DFT results

DFT (LDA) predicts that Rh7In [Fm-3m] has a cell volume (Z = 4) of 442.7 Å³ and a volume per atom of 13.83 Å³.